Simulation summary

tetragonal silicon(IV) oxide (space group No. 141) was studied in r²SCAN, where its unit cell volume equals 102.5 Å³ and its number of atoms in the cell equals 12.
tetragonal AlW8 (space group No. 139) was studied in EAM (force field), where its unit cell volume equals 289.9 Å³ and its number of atoms in the cell equals 18.
tetragonal ScIn (space group No. 123) was studied in LDA, where its unit cell volume equals 41.46 Å³ and its number of atoms in the cell equals 2.
orthorhombic BaTiMnAs2O (space group No. 47) was studied in r²SCAN, where its unit cell volume equals 118.5 Å³ and its number of atoms in the cell equals 6.
orthorhombic NaLaZr2O6 (space group No. 44) was studied in GGA-PBEsol, where its unit cell volume (20 atoms) equals 266.9 Å³ and its volume per atom equals 13.34 Å³.
tetragonal RuIr3 (space group No. 123) was studied in GGA-PBEsol, where its unit cell volume (Z = 1) equals 55.46 Å³.
Within r2SCAN+D3(BJ), C4H4O2 (space group P21) is found to have a unit cell volume of 195.2 Å³, a number of formula units Z of 2 and a volume per atom of 9.760 Å³.
rhombohedral CdZnS2 (space group No. 160) was studied in vdW-DF-C09, where its unit cell volume (hexagonal axes) equals 535.3 Å³, its number of formula units Z equals 6 and its volume per atom equals 22.30 Å³.
rhombohedral LuGaCO (space group No. 166) was studied in GGA-PBEsol, where its unit cell volume (hexagonal axes) equals 308.7 Å³ and its number of formula units Z equals 6.
rhombohedral Co3PdNi (space group No. 160) was studied in PET-OMat-S (machine-learned potential), where its unit cell volume (hexagonal axes) equals 178.5 Å³, its number of atoms in the cell equals 15 and its volume per atom equals 11.90 Å³.
AuPSeS (space group P1) was studied in vdW-DF3-opt1, where its unit cell volume equals 178.6 Å³ and its number of formula units Z equals 2.
Within r²SCAN, orthorhombic Ba5In2 (space group No. 72) is found to have a unit cell volume (28 atoms) of 1289 Å³.
Ni3Cu3In2 (space group Pmm2) was studied in PET-OMat-S (machine-learned potential), where its unit cell volume (8 atoms) equals 108.6 Å³ and its volume per atom equals 13.58 Å³.
Within r²SCAN, TiSi3C4 (space group P-4m2) is found to have a unit cell volume (8 atoms) of 88.57 Å³ and a volume per atom of 11.07 Å³.
Within MEAM (force field), monoclinic Fe7Co6Ni (space group No. 10) is found to have a unit cell volume of 163.0 Å³, a number of formula units Z of 1 and a volume per atom of 11.64 Å³.
Within r2SCANh, tetragonal strontium tin oxide is found to have a unit cell volume (20 atoms) of 262.6 Å³ and a volume per atom of 13.13 Å³.
tetragonal TiNbNi (space group No. 107) was studied in SevenNet-0 (machine-learned potential), where its unit cell volume equals 90.13 Å³, its number of formula units Z equals 2 and its volume per atom equals 15.02 Å³.
rhombohedral zirconium(IV) selenide (space group No. 166) was studied in r2SCAN+D3(BJ), where its unit cell volume (hexagonal axes, 9 atoms) equals 235.9 Å³ and its volume per atom equals 26.21 Å³.
cubic MoZn6 (space group No. 225) was studied in r²SCAN, where its unit cell volume equals 443.1 Å³ and its number of atoms in the cell equals 28.
Within r2SCAN+rVV10, monoclinic AgBI4 (space group No. 9) is found to have a unit cell volume of 841.0 Å³, a number of atoms in the cell of 24 and a volume per atom of 35.04 Å³.
Within r²SCAN, trigonal SrLuZn2Si2 (space group No. 164) is found to have a unit cell volume of 125.9 Å³, a number of formula units Z of 1 and a volume per atom of 20.99 Å³.
tetragonal GeV3O9 (space group No. 130) was studied in r2SCAN+U, where its unit cell volume (Z = 4) equals 727.5 Å³.
trigonal WTeSe (space group No. 164) was studied in r2SCAN+rVV10, where its unit cell volume equals 277.4 Å³ and its number of atoms in the cell equals 12.
Within r²SCAN, monoclinic K2WO2(P2O7) (space group No. 15) is found to have a unit cell volume (112 atoms) of 1702 Å³.
rhombohedral ordered Ge1.5Si1.5N4 (space group No. 146) was studied in PET-OMat-S (machine-learned potential), where its unit cell volume (hexagonal axes, 42 atoms) equals 448.4 Å³.
Within r²SCAN, Mo2IrNi (space group Pmm2) is found to have a unit cell volume of 55.75 Å³ and a number of atoms in the cell of 4.
Ag2CuAuSb2 (space group P-4m2) was studied in HSE12, where its unit cell volume (6 atoms) equals 121.1 Å³.
monoclinic ordered Si2.5Ge1.5C (space group No. 8) was studied in r²SCAN, where its unit cell volume (20 atoms) equals 329.6 Å³.
Within SevenNet-l3i5 (machine-learned potential), V2Al3 (space group P4/m) is found to have a unit cell volume (10 atoms) of 144.8 Å³.
Sc4RhNi2Ga (space group R-3m) was studied in MACE-MPA-0 (machine-learned potential), where its unit cell volume (hexagonal axes, 24 atoms) equals 406.4 Å³ and its volume per atom equals 16.93 Å³.
monoclinic Ba2Rh2Sn3 (space group No. 12) was studied in r²SCAN, where its unit cell volume (Z = 2) equals 372.5 Å³.
CsCl-type YAg was studied in PET-OMAD-S (machine-learned potential), where its unit cell volume equals 45.92 Å³ and its number of atoms in the cell equals 2.